Simulation summary

* Co11Dy3B4 [P6/mmm, #191]: r2SCAN meta-GGA B site magnetic moment without 4f moments -0.03 Bohr magnetons